First-principles data

Measurements on CdS (cubic, F-43m) at ambient pressure find a band gap of 2.41 eV. With PBE0, we obtain for zinc-blende CdS [F-43m] (at 2 GPa) a calculated bandgap energy of 2.95 eV.
With DFT-r2SCAN, we obtain for BaCa2 [P63/mmc] an average volume per atom of 49.6 Å^3/atom.